Simulation summary

[r2SCAN] α-Zr2O(PO4)2 (C2/m): isochoric molar heat capacity at 50 K = 29 J/(mol K), isochoric molar heat capacity at 100 K = 84 J/(mol K), isochoric molar heat capacity at 200 K = 165 J/(mol K), isochoric molar heat capacity at 298 K = 213 J/(mol K), isochoric molar heat capacity at 600 K = 281 J/(mol K), isochoric molar heat capacity at 1000 K = 307 J/(mol K)